Computed values

formula, space group, theory, result
tetragonal calcium nickel silicide (CaNi2Si2), "I4/mmm, #139", PBE, unit cell volume (10 atoms) 154.4 Å³; volume per atom 15.44 Å³
trigonal TiNb2Si2C5, "P3m1, #156", r2SCAN, volume of the unit cell (10 atoms) 124.2 Å³
monoclinic potassium chromium selenide (KCr5Se8), "C2/m, #12", r2SCAN, unit cell volume (Z = 2) 611.8 Å³; volume per atom 21.85 Å³
rhombohedral CaLaAsS, "R3m, #160", PET-MAD-S 1.6 (machine-learned potential), cell volume (hexagonal axes) 321.8 Å³; number of formula units Z 3
orthorhombic CdPt2In intermetallic, "Pmm2, #25", BEEF-vdW, cell volume V 73.34 Å³; number of atoms in the cell 4
hexagonal Y4C2SbP, "P-6m2, #187", r²SCAN+rVV10, unit-cell volume (8 atoms) 166.7 Å³; volume per atom 20.83 Å³
orthorhombic strontium gadolinium oxide (SrGd2O4), "Pnma, #62", r2SCAN, unit cell volume 423.6 Å³; number of atoms in the cell 28
NiRh2, Immm, PBEsol, volume of the conventional unit cell 75.80 Å³; number of formula units Z 2
tetragonal RhPdAl2 intermetallic, "P4/mmm, #123", r2SCAN, unit cell volume (4 atoms) 54.88 Å³
orthorhombic silver titanium selenide (Ag2TiSe3), "Imm2, #44", PBEsol, unit cell volume (Z = 2) 299.3 Å³
chalcopyrite CuBS2, -, r²SCAN+rVV10, volume of the conventional unit cell (16 atoms) 223.0 Å³
MoPt2-type VPt2, -, RPBE, unit cell volume 89.76 Å³; number of atoms in the cell 6
Ag2HgSI2, Cmc21, r²SCAN+rVV10, volume of the conventional unit cell (Z = 4) 735.4 Å³; volume per atom 30.64 Å³
tetragonal lanthanum zinc silicide (La2ZnSi2), "P4/mbm, #127", r2SCAN, unit cell volume (10 atoms) 241.8 Å³
Sr4HfGe3O12, P-1, r2SCAN, cell volume V (20 atoms) 233.8 Å³
orthorhombic BaAgZn2Ga intermetallic, "Imm2, #44", PET-OMAD-S (machine-learned potential), unit cell volume (Z = 2) 219.0 Å³
monoclinic calcium zirconium oxide (Ca4ZrO6), "C2/m, #12", r²SCAN+rVV10, conventional cell volume 312.6 Å³; number of formula units Z 2
K2ZnGeO4, Pca21, r2SCAN, cell volume (Z = 8) 969.6 Å³; volume per atom 15.15 Å³
BN, F-43m, PBEsol+D3, volume of the conventional unit cell 46.55 Å³; number of formula units Z 4
BiScTe3, P21/m, r²SCAN+rVV10, cell volume (Z = 2) 334.0 Å³; volume per atom 33.40 Å³
tetragonal zirconium gold phosphide (ZrAu5P), "P4/mmm, #123", PBEsol, cell volume 126.9 Å³; number of atoms in the cell 7; volume per atom 18.14 Å³
SnSi3O8, P2, r2SCAN, conventional cell volume 103.7 Å³; number of formula units Z 1
hcp Ir, P63/mmc, CHGNet 0.3.0 (machine-learned potential), cell volume V 29.14 Å³; number of atoms in the cell 2; volume per atom 14.57 Å³
rhombohedral rubidium palladium fluoride (RbPdF3), "R-3m, #166", HSE06, unit cell volume (hexagonal axes) 1057 Å³; number of formula units Z 12